First-principles data

PET-MAD-S 1.6 (machine-learned potential) predicts that vacancy-ordered double perovskite PbCs2Cl6 has a volume of the conventional unit cell (Z = 4) of 1171 Å³ and a volume per atom of 32.53 Å³.

r2SCAN+rVV10 predicts that Li2SrNb2O7 in I4/mmm has a volume of the unit cell of 278.5 Å³ and a number of formula units Z of 2.